Simulation summary

r2SCAN+U run on orthorhombic LiMn4O8 in P2_12_12_1 finished: formation energy from the elements = -1.94 eV atom⁻¹
LDA run on trigonal Cd4Hg4S7Se in P3m1 (remark: doubtful: it includes the strain energy of another functional's geometry) finished: formation energy from the elements = -0.45 eV atom⁻¹
r²SCAN run on monoclinic Zn2Au2O3 in P2_1/c finished: formation energy from the elements = -0.94 eV atom⁻¹
HSE06 run on IrCo in R-3m (remark: doubtful: it includes the strain energy of another functional's geometry) finished: formation energy from the elements = 0.00 eV atom⁻¹
r2SCAN+rVV10 run on In4Bi3Sb in Fm-3m finished: formation energy from the elements = 0.01 eV atom⁻¹
r2SCAN+rVV10 run on VS2 in P-6m2 finished: formation energy from the elements = -1.03 eV atom⁻¹
PBEsol run on tetragonal RuAl2 in I4/mmm finished: formation energy from the elements = -0.66 eV atom⁻¹
LDA run on tetragonal Sr2FeAsO6 in I4/m, ferromagnetic order finished: formation energy from the elements = -2.33 eV atom⁻¹
HSE06 run on monoclinic Cu2CdPbSTe3 in Cm finished: formation energy from the elements = -0.30 eV atom⁻¹
PET-MAD-S 1.6 (machine-learned potential) run on HfZr2Se6 in R-3 (remark: doubtful: it includes the strain energy of another functional's geometry) finished: formation energy from the elements = -1.56 eV atom⁻¹
r2SCAN+rVV10 run on trigonal GaCrMoTe4 in P3m1 finished: formation energy from the elements = -0.31 eV atom⁻¹
LDA run on cubic TaMoNiAl in F-43m finished: formation energy from the elements = -0.15 eV atom⁻¹
mBEEF run on tetragonal Mg2ZrLi in P4/mmm finished: formation energy from the elements = 0.01 eV atom⁻¹
LDA run on monoclinic Li5AlO4 in P2/m (remark: doubtful: it includes the strain energy of another functional's geometry) finished: formation energy from the elements = -2.36 eV atom⁻¹
r²SCAN run on CsLiAmO3 in Cmcm finished: formation energy from the elements = -2.42 eV atom⁻¹
r²SCAN run on orthorhombic LiLu(CN2)2 in Pbcn finished: formation energy from the elements = -0.87 eV atom⁻¹
PBEsol run on orthorhombic Rh2CdLi3 in Cmmm finished: formation energy from the elements = -0.16 eV atom⁻¹
r²SCAN run on PbZr(BO3)2 in R-3c finished: formation energy from the elements = -2.70 eV atom⁻¹
r²SCAN run on orthorhombic ScZr3Ir4 in Pmmm finished: formation energy from the elements = -0.92 eV atom⁻¹
r2SCAN+rVV10 run on MnAuSe2 in Ibam finished: formation energy from the elements = -0.43 eV atom⁻¹
r²SCAN run on tetragonal CeCuAs2 in P4/nmm finished: formation energy from the elements = -0.96 eV atom⁻¹
r²SCAN run on tetragonal ScTiAs in P4/nmm finished: formation energy from the elements = -1.12 eV atom⁻¹
r2SCAN+rVV10 run on triclinic Ag2AsSe5 in P1 finished: formation energy from the elements = 0.04 eV atom⁻¹
r²SCAN run on tetragonal LaYO2Te in I4mm finished: formation energy from the elements = -3.27 eV atom⁻¹
HSE06 run on tetragonal NaRbSeO4 in I-4 finished: formation energy from the elements = -1.42 eV atom⁻¹
r²SCAN run on V2Ni3Si in R-3m finished: formation energy from the elements = -0.43 eV atom⁻¹
r2SCAN+rVV10 run on Ag2PbRhCl8 in P-1 finished: formation energy from the elements = -0.88 eV atom⁻¹
r²SCAN run on monoclinic Cu2HfTeSeS in C2/m finished: formation energy from the elements = -0.82 eV atom⁻¹
r2SCAN+U run on Ni2FeAlV2O8 in C2/m finished: formation energy from the elements = -2.11 eV atom⁻¹
r²SCAN run on orthorhombic LaPtZn2Ga in Imm2 finished: formation energy from the elements = -0.72 eV atom⁻¹
r2SCAN+rVV10 run on monoclinic C10H14Cl2N4O7P2 in C2/c finished: formation energy from the elements = -0.67 eV atom⁻¹
HSE06+D3(BJ) run on trigonal Ti3NbS8 in P-3m1 (remark: doubtful: it includes the strain energy of another functional's geometry) finished: formation energy from the elements = -1.45 eV atom⁻¹